DFT results

With DFT (LDA), we obtain for Al4AsSbBi2 in P2/m, #10 a unit-cell volume of 180.2 Å³ and a number of formula units Z of 1.
Calculations on Pt2B in P6_3/mmc, #194 with DFT (LDA) yield a unit-cell volume of 74.34 Å³ and a number of formula units Z of 2.
With MACE-MPA-0 (machine-learned potential), we obtain for Sc3HfAg4 in P4/mmm, #123 a unit-cell volume (8 atoms) of 162.1 Å³.
Calculations on In in I4/mmm, #139 with DFT (r2SCAN) yield a unit-cell volume of 52.56 Å³ and a number of atoms in the cell of 2.
With DFT-PBEsol, we obtain for Al5P4As in I-4m2 a unit-cell volume of 418.7 Å³ and a number of formula units Z of 2.
Calculations on LaCeTaO6 in P321, #150 with DFT (r2SCAN) yield a unit-cell volume (Z = 3) of 382.3 Å³.
With r2SCAN+rVV10, we obtain for fcc Pb a unit-cell volume (4 atoms) of 122.2 Å³.
Calculations on Tb2Pd6P in Fm-3m, #225 with DFT (r2SCAN) yield a unit-cell volume of 630.7 Å³, a number of atoms in the cell of 36 and a volume per atom of 17.52 Å³.
Calculations on GeSi2 in Cm, #8 with Tersoff (force field) yield a unit-cell volume of 500.4 Å³ and a number of atoms in the cell of 24.
Calculations on Ge2AlGa3O8 in P1, #1 with DFT (r2SCAN) yield a unit-cell volume of 202.7 Å³ and a number of formula units Z of 1.
Calculations on Ni5Co2Ag4 in Cm, #8 with DFT-PBEsol yield a unit-cell volume (Z = 2) of 280.1 Å³ and a volume per atom of 12.73 Å³.
With DFT-PBEsol, we obtain for VRu2NbN4 in P3m1, #156 a unit-cell volume of 77.97 Å³ and a number of atoms in the cell of 8.
Calculations on Y2ScGaN4 in C2/m with DFT (r2SCAN) yield a unit-cell volume of 201.3 Å³ and a number of formula units Z of 2.
Calculations on Ag2HgSI2 in Cmc2_1, #36 with PET-OMat-S (machine-learned potential) yield a unit-cell volume of 790.4 Å³ and a number of atoms in the cell of 24.
With DFT-PBEsol, we obtain for WIr2In in P4/mmm, #123 a unit-cell volume (Z = 1) of 62.48 Å³ and a volume per atom of 15.62 Å³.
With PBE+U, we obtain for Na2Cr3GaO8 in C2/c a unit-cell volume (56 atoms) of 647.4 Å³.
With non-SCC DFTB (tight binding), we obtain for stishovite (SiO2) a unit-cell volume (Z = 2) of 44.88 Å³.
With vdW-DF3-opt2, we obtain for CsTi3Bi5 in P6/mmm, #191 a unit-cell volume (9 atoms) of 271.3 Å³.
Calculations on Ba2OS in R-3m, #166 with DFT (r2SCAN) yield a unit-cell volume (hexagonal axes, Z = 3) of 319.4 Å³.
Calculations on Ag2TaNbO6 in R3 with MACE-MPA-0 (machine-learned potential) yield a unit-cell volume (hexagonal axes, 30 atoms) of 427.8 Å³.
Calculations on β1-Cu3Al in Fm-3m, #225 with DFT-PBEsol yield a unit-cell volume of 192.4 Å³ and a number of atoms in the cell of 16.
With vdW-DF-cx, we obtain for AgSeO2F in P2_1/m, #11 a unit-cell volume of 155.5 Å³ and a number of formula units Z of 2.
Calculations on Ag2InSn in P21/m with PET-OMat-S (machine-learned potential) (remark: doubtful: it relaxed to a cell whose proportions differ from the given one's by over 8%) yield a unit-cell volume (8 atoms) of 176.8 Å³.
Calculations on KNaCeTeO6 in R3 with r2SCAN+rVV10 yield a unit-cell volume (hexagonal axes, Z = 3) of 460.5 Å³.
Calculations on RuIr3Ga4 in I4/mmm, #139 with DFT (r2SCAN) yield a unit-cell volume of 219.0 Å³ and a number of atoms in the cell of 16.
With DFT (r2SCAN), we obtain for Pt3Fe2Co in Pmm2, #25 a unit-cell volume of 83.39 Å³ and a number of formula units Z of 1.
Calculations on In2Ga3AlP6 in Pmm2 with GFN1-xTB (tight binding) yield a unit-cell volume (Z = 1) of 278.9 Å³.
Calculations on Hf3Ti3Fe4Ni2 in I4/mmm with hybrid DFT (HSE06) yield a unit-cell volume (24 atoms) of 342.5 Å³.
Calculations on Fe11O16 in Imma, #74 with r2SCAN+U yield a unit-cell volume of 1191 Å³, a number of formula units Z of 4 and a volume per atom of 11.03 Å³.
Calculations on tetragonal Zn3P2 with DFT (r2SCAN) yield a unit-cell volume of 730.8 Å³, a number of formula units Z of 8 and a volume per atom of 18.27 Å³.
Calculations on ThFeCH in Pmmm, #47 with DFT (r2SCAN) yield a unit-cell volume (4 atoms) of 52.84 Å³.
Calculations on Hf2Sn2S7Se in P3m1, #156 with rVV10 yield a unit-cell volume (12 atoms) of 283.5 Å³ and a volume per atom of 23.63 Å³.